DFT results

According to r²SCAN, Sr2Pt4AgGe3 in P-4m2 has an electron occupation of the 5d subshell per platinum atom of 9.1, an occupied Pt 5d band center relative to the Fermi level of -3.47 eV, an electron occupation of the 4d subshell per silver atom of 9.8, an occupied Ag 4d band center relative to the Fermi level of -4.87 eV, an electron occupation of the 4s subshell per germanium atom of 1.6 and an occupied Ge 4s band center relative to the Fermi level of -9.06 eV.
At the r2SCAN+U level, rhombohedral K<sub>4</sub>Ce<sub>3</sub>VO<sub>8</sub> in R-3m, no. 166 shows an electron occupation of the 3p subshell per potassium atom of 5.9, an occupied K 3p band center relative to the Fermi level of -14.92 eV, an electron occupation of the 5d subshell per cerium atom of 1.3, an occupied Ce 5d band center relative to the Fermi level of -4.41 eV, an electron occupation of the 4f subshell per cerium atom of 1.1 and an occupied Ce 4f band center relative to the Fermi level of -1.03 eV.
At the r²SCAN level, tetragonal ZrNi<sub>2</sub>Ga<sub>5</sub> in I4/mmm, no. 139 shows an electron occupation of the 4p subshell per gallium atom of 2.2 and an occupied Ga 4p band center relative to the Fermi level of -4.25 eV.
According to r²SCAN, orthorhombic V<sub>2</sub>Co<sub>3</sub>Ga<sub>3</sub> in Immm, no. 71 has an electron occupation of the 3d subshell per vanadium atom of 4.0, an occupied V 3d band center relative to the Fermi level of -1.78 eV, an electron occupation of the 3d subshell per cobalt atom of 7.9, an occupied Co 3d band center relative to the Fermi level of -2.04 eV, an electron occupation of the 4s subshell per gallium atom of 1.1 and an occupied Ga 4s band center relative to the Fermi level of -7.63 eV.
According to r²SCAN, trigonal CdZn<sub>4</sub>S<sub>5</sub> in P3m1, no. 156 has an electron occupation of the 4d subshell per cadmium atom of 10, a band center ε_4d − E<sub>VBM</sub> of occupied Cd states of -7.94 eV, an electron occupation of the 3d subshell per zinc atom of 10, a band center ε_3d − E<sub>VBM</sub> of occupied Zn states of -6.42 eV, an electron occupation of the 3p subshell per sulfur atom of 5.2 and a band center ε_3p − E<sub>VBM</sub> of occupied S states of -2.77 eV.
According to r²SCAN, orthorhombic Sc<sub>6</sub>Ag<sub>5</sub>Bi in Immm, no. 71 has an electron occupation of the 3d subshell per scandium atom of 1.9, an occupied Sc 3d band center relative to the Fermi level of -1.82 eV, an electron occupation of the 4d subshell per silver atom of 9.7, an occupied Ag 4d band center relative to the Fermi level of -5.33 eV, an electron occupation of the 6s subshell per bismuth atom of 1.7 and an occupied Bi 6s band center relative to the Fermi level of -11.99 eV.
According to r2SCAN+rVV10, orthorhombic SrY<sub>2</sub>Se<sub>4</sub> in Pnma, no. 62 has an electron occupation of the 4d subshell per yttrium atom of 1.8, an electron occupation of the 4p subshell per selenium atom of 4.9 and a band center ε_4p − E<sub>VBM</sub> of occupied Se states of -1.95 eV.
According to r²SCAN, rhombohedral Na<sub>2</sub>Pt<sub>3</sub>In in R-3m, no. 166 has an electron occupation of the 5d subshell per platinum atom of 9.1, an occupied Pt 5d band center relative to the Fermi level of -2.74 eV, an electron occupation of the 5s subshell per indium atom of 1.3, an occupied In 5s band center relative to the Fermi level of -6.15 eV, an electron occupation of the 5p subshell per indium atom of 2.2 and an occupied In 5p band center relative to the Fermi level of -3.41 eV.
At the r2SCAN+U level, orthorhombic CsFe(HPO<sub>4</sub>)F<sub>2</sub> in C222<sub>1</sub>, no. 20 shows an electron occupation of the 3p subshell per phosphorus atom of 1.1, a band center ε_3p − E<sub>VBM</sub> of occupied P states of -4.95 eV, an electron occupation of the 2p subshell per oxygen atom of 5.1, a band center ε_2p − E<sub>VBM</sub> of occupied O states of -2.63 eV, an electron occupation of the 2p subshell per fluorine atom of 5.7 and a band center ε_2p − E<sub>VBM</sub> of occupied F states of -2.74 eV.
According to r²SCAN, rhombohedral Ag<sub>4</sub>InF<sub>8</sub> in R-3m, no. 166 has an electron occupation of the 2p subshell per fluorine atom of 5.6 and an occupied F 2p band center relative to the Fermi level of -4.14 eV.
According to r²SCAN, hexagonal LaAl<sub>12</sub>O<sub>19</sub> in P6<sub>3</sub>mc, no. 186 has an electron occupation of the 2p subshell per oxygen atom of 4.5 and an occupied O 2p band center relative to the Fermi level of -8.84 eV.
According to r2SCAN+rVV10, hexagonal La<sub>3</sub>CSb in P6<sub>3</sub>/mmc, no. 194 has an electron occupation of the 5d subshell per lanthanum atom of 2.1, an electron occupation of the 4f subshell per lanthanum atom of 0.2, an occupied La 4f band center relative to the Fermi level of -1.75 eV, an electron occupation of the 2p subshell per carbon atom of 3.0, an occupied C 2p band center relative to the Fermi level of -2.17 eV and an electron occupation of the 5s subshell per antimony atom of 1.5.
At the r²SCAN level, rhombohedral Ba<sub>2</sub>SrUO<sub>6</sub> in R-3, no. 148 shows an electron occupation of the 2p subshell per oxygen atom of 4.9 and a band center ε_2p − E<sub>VBM</sub> of occupied O states of -1.54 eV.
At the r2SCAN+rVV10 level, Cs2Sr3I8 in C2/m shows an electron occupation of the 5p subshell per cesium atom of 6.0, a band center ε_5p − E<sub>VBM</sub> of occupied Cs states of -6.98 eV, an electron occupation of the 5p subshell per iodine atom of 5.8 and a band center ε_5p − E<sub>VBM</sub> of occupied I states of -0.82 eV.
According to r²SCAN, monoclinic Ti<sub>4</sub>Ta<sub>2</sub>Sn<sub>3</sub>C<sub>3</sub> in C2/c, no. 15 has an electron occupation of the 5p subshell per tin atom of 2.8, an occupied Sn 5p band center relative to the Fermi level of -3.91 eV, an electron occupation of the 2p subshell per carbon atom of 3.3 and an occupied C 2p band center relative to the Fermi level of -4.31 eV.
At the r²SCAN level, tetragonal La<sub>2</sub>Rh<sub>3</sub>PdGa<sub>4</sub> in P-4m2, no. 115 shows an electron occupation of the 5d subshell per lanthanum atom of 2.0, an occupied La 5d band center relative to the Fermi level of -2.73 eV, an electron occupation of the 4f subshell per lanthanum atom of 0.2, an occupied La 4f band center relative to the Fermi level of -1.87 eV, an electron occupation of the 4d subshell per rhodium atom of 8.4 and an occupied Rh 4d band center relative to the Fermi level of -2.51 eV.